Compound	Symmetry	Theory	Result
CoNi5Pt2	C2/m	r2SCAN	field gradient Vzz (Co) 0.66 ×10²¹ V/m²; quadrupole coupling size (Co) 6.74 MHz; highest NQR line (Co) 1.42 MHz
Bi2O2S	I4/mmm	r2SCAN	field gradient Vzz (Bi) -16.6 ×10²¹ V/m²; field gradient's asymmetry (Bi) 0.00; quadrupole coupling size (Bi) 169 MHz; highest NQR line (Bi) 28.1 MHz; field gradient Vzz (O) 0.69 ×10²¹ V/m²; field gradient's asymmetry (O) 0.00
Ce3Ir2Cu2Si4	Immm	r2SCAN	field gradient Vzz (Cu) 5.74 ×10²¹ V/m²; quadrupole coupling size (Cu) 30.5 MHz; highest NQR line (Cu) 15.3 MHz
Ti4ZnC2Sb	P-6m2	r2SCAN	field gradient Vzz (Zn) -9.88 ×10²¹ V/m²; field gradient's asymmetry (Zn) 0.00; quadrupole coupling size (Zn) 29.1 MHz; highest NQR line (Zn) 8.74 MHz; field gradient Vzz (C) 0.13 ×10²¹ V/m²; field gradient's asymmetry (C) 0.00
C13H13OP	Pc	r2SCAN+rVV10	field gradient Vzz (P) -1.13 ×10²¹ V/m²; field gradient's asymmetry (P) 0.79; field gradient Vzz (O) 8.49 ×10²¹ V/m²; field gradient's asymmetry (O) 0.07; quadrupole coupling size (O) 5.25 MHz; highest NQR line (O) 1.57 MHz
La2SbO5F	P21/c	r2SCAN	field gradient Vzz (Sb) 6.40 ×10²¹ V/m²; field gradient's asymmetry (Sb) 0.12; quadrupole coupling size (Sb) 84.0 MHz; highest NQR line (Sb) 25.1 MHz; field gradient Vzz (F) -2.94 ×10²¹ V/m²; field gradient's asymmetry (F) 0.82
Sr2NiIr3Si4	P-4m2	r2SCAN	field gradient Vzz (Sr) 3.07 ×10²¹ V/m²; field gradient's asymmetry (Sr) 0.37; quadrupole coupling size (Sr) 22.7 MHz; highest NQR line (Sr) 3.73 MHz; field gradient Vzz (Ni) -1.17 ×10²¹ V/m²; field gradient's asymmetry (Ni) 0.00
Pd4CuAgAu2	P4/mmm	r2SCAN	field gradient Vzz (Pd) -2.09 ×10²¹ V/m²; field gradient's asymmetry (Pd) 0.56; quadrupole coupling size (Pd) 33.4 MHz; highest NQR line (Pd) 9.49 MHz; field gradient Vzz (Cu) -0.39 ×10²¹ V/m²; field gradient's asymmetry (Cu) 0.00
CaMgCu	P-62m	r2SCAN	field gradient Vzz (Ca) -0.64 ×10²¹ V/m²; field gradient's asymmetry (Ca) 0.30; quadrupole coupling size (Ca) 0.627 MHz; highest NQR line (Ca) 0.133 MHz; field gradient Vzz (Mg) -0.52 ×10²¹ V/m²; field gradient's asymmetry (Mg) 0.69
HfPd9Sb2	P4/mmm	r2SCAN	field gradient Vzz (Hf) 2.66 ×10²¹ V/m²; field gradient's asymmetry (Hf) 0.00; quadrupole coupling size (Hf) 217 MHz; highest NQR line (Hf) 46.5 MHz; field gradient Vzz (Sb) 3.35 ×10²¹ V/m²; field gradient's asymmetry (Sb) 0.00
MnNi3Al4	P4/mmm	r2SCAN	field gradient Vzz (Mn) 3.65 ×10²¹ V/m²; field gradient's asymmetry (Mn) 0.00; quadrupole coupling size (Mn) 29.1 MHz; highest NQR line (Mn) 8.74 MHz
Zn2InSbO6	C2/c	r2SCAN	field gradient Vzz (Zn) 5.64 ×10²¹ V/m²; field gradient's asymmetry (Zn) 0.33; quadrupole coupling size (Zn) 16.6 MHz; highest NQR line (Zn) 4.89 MHz; field gradient Vzz (In) 18.3 ×10²¹ V/m²; field gradient's asymmetry (In) 0.02
VNi6Cu2	P-62m	r2SCAN	field gradient Vzz (V) 0.58 ×10²¹ V/m²; field gradient's asymmetry (V) 0.00; quadrupole coupling size (V) 0.730 MHz; highest NQR line (V) 0.157 MHz; field gradient Vzz (Cu) 0.34 ×10²¹ V/m²; field gradient's asymmetry (Cu) 0.00
Ni2Rh4GaAl	P4/mmm	r2SCAN	field gradient Vzz (Al) -0.05 ×10²¹ V/m²; field gradient's asymmetry (Al) 0.00; quadrupole coupling size (Al) 0.162 MHz; highest NQR line (Al) 0.049 MHz
Y2ZrRh2	Immm	r2SCAN	field gradient Vzz (Y) 3.23 ×10²¹ V/m²; field gradient's asymmetry (Y) 0.15; field gradient Vzz (Zr) 9.35 ×10²¹ V/m²; field gradient's asymmetry (Zr) 0.91; quadrupole coupling size (Zr) 39.8 MHz; highest NQR line (Zr) 10.7 MHz
Ba4Ga6O12S	I-43m	r2SCAN	field gradient Vzz (S) 0.00 ×10²¹ V/m²
Cu6ZnAl2	C2/c	r2SCAN	field gradient Vzz (Zn) -1.16 ×10²¹ V/m²; field gradient's asymmetry (Zn) 0.43; quadrupole coupling size (Zn) 3.41 MHz; highest NQR line (Zn) 0.990 MHz; field gradient Vzz (Al) -0.45 ×10²¹ V/m²; field gradient's asymmetry (Al) 0.32
Ni4PtIn	F-43m	r2SCAN	field gradient Vzz (Ni) 0.42 ×10²¹ V/m²; field gradient's asymmetry (Ni) 0.00; quadrupole coupling size (Ni) 1.63 MHz; highest NQR line (Ni) 0.815 MHz; field gradient Vzz (Pt) 0.00 ×10²¹ V/m²; field gradient Vzz (In) 0.00 ×10²¹ V/m²
Ba2CrN3	Cmce	r2SCAN	field gradient Vzz (Cr) -2.49 ×10²¹ V/m²; field gradient's asymmetry (Cr) 0.79; quadrupole coupling size (Cr) 9.02 MHz; highest NQR line (Cr) 4.95 MHz
SiSe	Cmc21	r2SCAN+rVV10	field gradient Vzz (Si) -3.24 ×10²¹ V/m²; field gradient's asymmetry (Si) 0.92; field gradient Vzz (Se) -37.1 ×10²¹ V/m²; field gradient's asymmetry (Se) 0.36
Ra2ThTiO6	Fm-3m	r2SCAN	field gradient Vzz (Ra) 0.00 ×10²¹ V/m²; field gradient Vzz (Th) 0.00 ×10²¹ V/m²; field gradient Vzz (Ti) 0.00 ×10²¹ V/m²; field gradient Vzz (O) -0.34 ×10²¹ V/m²; field gradient's asymmetry (O) 0.00; quadrupole coupling size (O) 0.213 MHz
YMn2O5	Pbam	r2SCAN+U	field gradient Vzz (Y) 5.42 ×10²¹ V/m²; field gradient's asymmetry (Y) 0.45
BaTiRuP2	I-4m2	r2SCAN	field gradient Vzz (P) 3.78 ×10²¹ V/m²; field gradient's asymmetry (P) 0.84
RbRhF4	C2/c	r2SCAN	field gradient Vzz (Rb) 1.41 ×10²¹ V/m²; field gradient's asymmetry (Rb) 0.63; quadrupole coupling size (Rb) 4.55 MHz; highest NQR line (Rb) 2.42 MHz; field gradient Vzz (Rh) -10.7 ×10²¹ V/m²; field gradient's asymmetry (Rh) 0.07